DFT results

Q: What does r2SCAN give for Li1 Mn1 Na1 Se3 [#11]?
A: The magnetic moment per formula unit is 3.0 μB.

Task: estimate the r2SCAN+rVV10 result for Al3 Mn5 Y4 [#12] (remark: the magnetic order is undecided).
Answer: net magnetic moment 0.00 μB per formula unit

Task: estimate the r2SCAN+rVV10 result for Ta5S [P4/nmm].
Answer: net moment 0.00 μB per formula unit

Q: What does r2SCAN+rVV10 give for Bi1 Mo1 Sb1 Se5 [#2]?
A: The magnetic moment per formula unit is 0.00 μB.

Q: What does r2SCAN give for Th6PbSnC2 [Fm-3m]?
A: The magnetic moment is 0.00 μB per formula unit.

Task: estimate the r2SCAN result for Co4 Ni1 Pd2 [#160] (remark: another spin order may be lower).
Answer: net magnetic moment 8.96 μB per formula unit

Task: estimate the r2SCAN result for Hf3Co2In4 [P-6].
Answer: magnetic moment 0.00 μB per formula unit

Q: What does PBE+D3(BJ) give for S6 Sn2 V1 [#164] (remark: another spin order may be lower)?
A: The total magnetic moment is 1.01 μB/formula unit.